orthorhombic Hf2Ta4B13 [Cmmm], ISPIN = 1 by r²SCAN -> density 11.45 g/cm³, cohesive energy 7.29 eV/atom, states at Fermi level 0.22 per eV per atom
tetragonal BaPtAl4Si2 [P4/mmm] by PBE -> density 5.29 g/cm³, cohesive energy 4.36 eV/atom, states at Fermi level 0.26 per eV per atom
trigonal KH2F3 [P3121] by r²SCAN+rVV10 -> density 1.89 g/cm³, energy above competing phases 48 meV/atom, cohesive energy 3.56 eV/atom [expt.: KH2F3 (phase not stated): density = 2.06 g/cm³]
tetragonal CeNiSi [I41md] by r²SCAN -> density 6.65 g/cm³, energy above competing phases 3 meV/atom, cohesive energy 5.17 eV/atom, states at Fermi level 1.29 per eV per atom
tetragonal GaOF [P41212] by r²SCAN -> density 5.20 g/cm³, energy above competing phases 14 meV/atom, cohesive energy 4.62 eV/atom
cubic Ba2InRuO6 [Fm-3m] by r²SCAN -> density 7.02 g/cm³, energy above competing phases -46 meV/atom, cohesive energy 5.20 eV/atom
orthorhombic Lu3Ni2Ir4B3 [C222] by r²SCAN -> density 13.90 g/cm³, cohesive energy 6.51 eV/atom, states at Fermi level 0.49 per eV per atom
rhombohedral CaSnO3 [R3c] by r²SCAN -> density 5.43 g/cm³, energy above competing phases 27 meV/atom, cohesive energy 5.25 eV/atom [expt.: CaSnO3 (perovskite type, Pnma): density = 5.572 g/cm³ (X-ray cell volume)]
orthorhombic BaAg2SnSe4 [I222] by r²SCAN -> density 5.71 g/cm³, energy above competing phases -40 meV/atom, cohesive energy 3.51 eV/atom [expt.: density = 5.941 g/cm³ (orthorhombic, X-ray density)]
IrTe [P63/mmc] by r²SCAN+rVV10 -> density 13.25 g/cm³, energy above competing phases 329 meV/atom, cohesive energy 4.98 eV/atom, states at Fermi level 0.47 per eV per atom
orthorhombic MnFeO2 [Fdd2] by r²SCAN+U -> density 4.65 g/cm³
rhombohedral ordered Na0.25Li0.75I [R-3m] by r²SCAN+rVV10 -> density 4.08 g/cm³, energy above competing phases 6 meV/atom, cohesive energy 2.86 eV/atom
triclinic MnFeO3 [P1] by r²SCAN -> density 5.29 g/cm³, energy above competing phases 30 meV/atom, cohesive energy 5.13 eV/atom [expt.: MnFeO3 (bixbyite, Ia-3): density = 5.032 g/cm³ (X-ray)]
tetragonal TaNb2 [I4/mmm] by PBEsol -> density 11.56 g/cm³, mean distance to the nearest neighbour 2.828 Å, lattice constant a 3.273 Å, lattice constant c 9.832 Å, mean distance from the Nb site to its 8 nearest neighbours 2.832 Å
rhombohedral CrGeS3 [R-3] by PBE -> density 3.28 g/cm³, energy above competing phases 49 meV/atom, cohesive energy 3.88 eV/atom
tetragonal Na2AgPO4 [I-42m] by r²SCAN -> density 3.80 g/cm³, energy above competing phases 28 meV/atom, cohesive energy 4.44 eV/atom